formula & symmetry & case & functional & remark & result \\
\hline
BaNb2O3(AsO4)2 & R-3m & - & DFT-r2SCAN & - & shear modulus 48.0 GPa; Young's modulus 120 GPa; Poisson ratio 0.25; mass per unit volume 4.33 g/cm3; bulk modulus of elasticity 74.6 GPa; A_U 0.64 \\
Rb2NiBr6 & Fm-3m & - & r2SCAN+U+rVV10 & - & plasma energy ħω_p 1.56 eV; r.m.s. Fermi speed 2.32 ×10⁵ m/s; product of resistivity and mean free path 50.5 ×10⁻¹⁶ Ω m²; transport spin polarisation 94 % \\
LaP5 & P21/m & - & r2SCAN + SOC & The undoped crystal's own electrons and holes change the coefficient by 10 μV/K or more up to 10¹⁸ per cm³ at 300 K, up to 10¹⁹ at 600 K and up to 10²⁰ at 900 K, and the second set's often at heavier doping and lower temperature too. Those values, of which some even have their sign reversed, hang on the gap, and on giving electrons and holes the same relaxation time. r2SCAN usually makes a gap too narrow. HSE06 gives these bands a gap of 0.61 eV & undoped σ/τ along the least conducting axis at 300 K 0.0036 ×10¹⁸ per Ω m s; undoped σ/τ along the least conducting axis at 600 K 0.19 ×10¹⁸ per Ω m s; undoped σ/τ along the least conducting axis at 900 K 0.83 ×10¹⁸ per Ω m s \\
Ti₃NbV₂(PO₄)₆ & R3 & - & r2SCAN+U & - & C15 1.3 GPa \\
c-silicon & - & C–Pt complex (Cᵢ–Pt_Si) & DFT-HSE06 & Pt_Si–C_i(0) can rearrange into a lower defect; the host may rearrange around Pt_Si–C_i(0); Pt_Si–C_i can rearrange into a lower defect; another spin is within 0.1 eV & μ_spin(q = 0) 0 μB \\
Lu₂ZrO₅ & Cmcm & Zr self-interstitial & DD-RSH-CAM & - & (2+/3+) charge transition level above the VBM 5.35 eV; (2+/3+) charge transition level below the CBM 2.01 eV; (+/2+) charge transition level above the VBM 5.45 eV; (+/2+) charge transition level below the CBM 1.91 eV \\
Ca₃Au₂Sn & P4/mmm & 119Sn Mössbauer parameters & DFT-r2SCAN & - & Sn Mössbauer shift δ (w.r.t. CaSnO₃ or SnO₂) 2.22 mm/s; electric quadrupole splitting at the tin nucleus 1.40 mm/s; zz component of the Sn electric-field-gradient tensor in its principal axis system -16.9 ×10²¹ V/m²; quadrupole asymmetry parameter for tin 0.00 \\
Pb₂Ni(PO₄)₂ & P2₁/c & - & r2SCAN+U & - & electron DOS mass m_de 3.4 m0; electron effective density of states (Nc) at 300 K 1.5e+20 per cm³; E(next same-spin CB) − E(lowest CB) 0.00 eV; effective hole mass 12 m0; density of states effective mass of holes 10 m0; N_v at 300 K 8e+20 per cm³ \\
PbGe & C2/m & under an applied pressure of 2 GPa & LAK & - & density of states within about 0.2 eV of the Fermi energy 0.100 states/eV per atom \\
NiRh2Ir2 & Immm & - & DFT-r2SCAN & - & density of states at the Fermi energy including spin-orbit interaction 1.09 per eV per atom; binding energy per atom relative to free atoms (SOC included) 5.58 eV per atom \\
CsPCl₆ & F-43m & - & DFT-PBEsol & - & bulk modulus B_0 5 GPa \\
KLuBeSe3 & Cmcm & - & r2SCAN+rVV10 & - & zz component of the K electric-field-gradient tensor in its principal axis system -0.50 ×10²¹ V/m²; quadrupole asymmetry parameter for potassium 0.22; magnitude of e²qQ/h at the K site 0.731 MHz; highest nuclear quadrupole resonance frequency of potassium 0.369 MHz; zz component of the Lu electric-field-gradient tensor in its principal axis system 9.22 ×10²¹ V/m²; quadrupole asymmetry parameter for lutetium 0.19 \\